crystal & space group & theory & unit cell volume [Å³] & number of formula units Z \\
\hline
WS3 & Pm-3m & AM05 & 99.76 & 1 \\